Computed values

Within HSE, RbCdIrI$_{3}$BrCl$_{2}$ (P1, No. 1) is found to have a volume of the conventional unit cell of 330.8 Å³ and a number of atoms in the cell of 9.
Within SevenNet-0 (machine-learned potential), the scandium indium nitride Sc$_{2}$InN (R$\bar{3}$m, No. 166) is found to have a volume of the conventional unit cell (hexagonal axes) of 207.9 Å³ and a number of formula units Z of 3.
Within r²SCAN, the niobium vanadium nitride Nb$_{2}$VN$_{3}$ (P$\bar{6}$m2, No. 187) is found to have a volume of the conventional unit cell of 183.8 Å³, a number of formula units Z of 3 and a volume per atom of 10.21 Å³.
Within HSE, Pt$_{4}$Pd$_{6}$LiAu intermetallic (I4/mmm, No. 139) is found to have a volume of the conventional unit cell (Z = 2) of 359.3 Å³ and a volume per atom of 14.97 Å³.
the hafnium zirconium oxide HfZrO$_{4}$ (P2$_{1}$2$_{1}$2, No. 18) was studied in HSE, where its volume of the conventional unit cell (12 atoms) equals 148.0 Å³ and its volume per atom equals 12.33 Å³.
Within SG4, double perovskite NaLa$_{2}$TaO$_{6}$ is found to have a volume of the conventional unit cell of 274.4 Å³ and a number of atoms in the cell of 20.
Within GGA-PBEsol, HfMoN2 (P3m1) is found to have a volume of the conventional unit cell (12 atoms) of 128.3 Å³.
Within PET-OMAD-S (machine-learned potential), Mg$_{5}$Al$_{3}$ intermetallic (Amm2, No. 38) is found to have a volume of the conventional unit cell of 314.9 Å³ and a number of formula units Z of 2.
GaAl$_{3}$N$_{3}$As (P3m1, No. 156) was studied in HSE12s, where its volume of the conventional unit cell equals 103.9 Å³, its number of atoms in the cell equals 8 and its volume per atom equals 12.98 Å³.
3R-MoS$_{2}$ was studied in r2SCAN+D3(BJ), where its volume of the conventional unit cell (hexagonal axes, 9 atoms) equals 160.3 Å³.
the manganese germanide Mn$_{3}$Ge$_{2}$ (R$\bar{3}$m, No. 166) was studied in r²SCAN, where its volume of the conventional unit cell (hexagonal axes, Z = 6) equals 444.7 Å³.
Within BLYP, BaCaPt (P4/nmm) is found to have a volume of the conventional unit cell of 195.9 Å³ and a number of formula units Z of 2.